Computed values

Q: What does r2SCAN+rVV10 with HSE06 band edges give for Fm-3m Ir(100) on Pnma CaMnO3(010) (remark: this method failed a lab check: a barrier's change between two metals on one substrate)?
A: The electron barrier is -0.05 eV and the hole barrier is 1.96 eV.

Q: What does r2SCAN+rVV10 and r2SCAN give for SrCaMgBi2 (space group #36)?
A: The electron Frohlich coupling is 0.673, the electron polaron binding is 12 meV, the electron polaron mass is 0.32 m_e, the hole Frohlich coupling is 0.499, the hole polaron binding is 9.1 meV and the hole polaron mass is 0.19 m_e.